Simulation summary

r2SCAN gives Rb₄CdV₅O₁₅Cl [P4, tetragonal] (remark: signs depend on the cell's orientation) a Pockels coefficient (r51) of -3.99 pm/V, a Pockels coefficient (r13) of -2.78 pm/V, a Pockels coefficient (r33) of -1.37 pm/V and a Pockels coefficient (r41) of -0.49 pm/V. r²SCAN+rVV10 predicts that K2ScNpSe4 [P2/m] has an electron density of states mass of 0.61 m_e, an effective density of conduction states at 300 K of 1.2e+19 per cm³, a distance to the next conduction band of its spin of 0.06 eV, a distance to the conduction bottom of the other spin of 0.17 eV, a hole mass of 0.74 m_e and a hole density of states mass of 1.3 m_e. r²SCAN with HSE06 band edges gives the InP(100)/Mo interface (remark: this method failed a lab check: a barrier's change between two contacts on one III–V crystal; this method failed a lab check: a barrier's change between two nitrides or other such compounds on Si or Ge) an electron barrier of 0.329 eV and a hole barrier of 1.01 eV. r2SCAN gives Sr₂Au₆Zn₃ [R-3c, rhombohedral] a bulk modulus of 86 GPa.